[SG4] SSe3TeZn5 (Imm2, no. 44): unit cell volume = 454.9 Å³, number of formula units Z = 2, volume per atom = 22.74 Å³
[MACE-MPA-0 (machine-learned potential)] Ba2BiO6Sn (Fm-3m, no. 225): unit cell volume = 640.4 Å³, number of formula units Z = 4, volume per atom = 16.01 Å³
[GGA-PBEsol] ordered Cd0.2Zn0.8S0.8Te0.1Se0.1 (Pm, no. 6): unit cell volume (20 atoms) = 428.7 Å³
[r2SCAN meta-GGA] GePt3Sn5 (I-4m2, no. 119): unit cell volume = 394.9 Å³, number of atoms in the cell = 18, volume per atom = 21.94 Å³